Calculated properties

When the (211) Heusler Ni₂TaGa surface (no spin) is calculated with r2SCAN+rVV10, the vacuum work function is 4.50 eV.
We ran r²SCAN on Ni₉ZnSn₂ (space group P4/mmm, no. 123) and found that its total spin magnetic moment with spin-orbit coupling is 2.20 μB per formula unit.
When the (11-20) NaTb(SO₄)₂·H₂O surface (space group P3₁21, no. 152) (2 H termination above O (out of 3 O) and 2 O, from the bulk band edges) is calculated with HSE06 (remark: 4f levels left out), the CBM depth below vacuum is 0.53 eV.
When BaRhO₂ (space group Cmcm, no. 63) is calculated with LDA, the calculated energy band gap is 0.00 eV.